PBEsol run on Mg3HfZr2Ir3Al3 (Imm2) finished: transverse speed of sound in a polycrystal = 2.653 km/s, elastic Debye temperature = 348.6 K
PBEsol run on MnFeZnAl3 (I4/mmm) finished: transverse speed of sound in a polycrystal = 3.476 km/s, elastic Debye temperature = 494.8 K
PET-OMat-S (machine-learned potential) run on Zr2TaRh9 (P-3m1) finished: transverse speed of sound in a polycrystal = 3.248 km/s, elastic Debye temperature = 434.5 K
MACE-MPA-0 (machine-learned potential) run on monoclinic K3BAsP (Cc, no. 9) finished: transverse speed of sound in a polycrystal = 1.958 km/s, elastic Debye temperature = 209.6 K
Stillinger-Weber (force field) run on monoclinic Zn3Cd3S2TeSe3 (Pm, no. 6) finished: transverse speed of sound in a polycrystal = 2.463 km/s, elastic Debye temperature = 279.4 K
LDA run on monoclinic SnCa2GeSe4 (P2/m, no. 10) finished: transverse speed of sound in a polycrystal = 2.709 km/s, elastic Debye temperature = 308.3 K
MACE-MPA-0 (machine-learned potential) run on Ca4Co2NiPtN4 (Fmmm) finished: transverse speed of sound in a polycrystal = 3.075 km/s, elastic Debye temperature = 410.2 K
PBEsol run on monoclinic Tl2NaKBr4 (P2/m, no. 10) finished: transverse speed of sound in a polycrystal = 1.282 km/s, elastic Debye temperature = 133.0 K